With PET-OMat-S (machine-learned potential), we obtain for Al-site Pb (Pb(Al)) (site 2 of 6) in Al6Cu3Ag (space group P3m1, #156) (1/18 substitution) a substitution energy of 1.13 eV.
With BLYP, we obtain for Al-site Sn (Sn(Al)) in AlTa5Si2 (space group Fmmm, #69) (1/4 substitution) (remark: doubtful: it includes the strain energy of another functional's geometry) a substitution energy of 1.41 eV.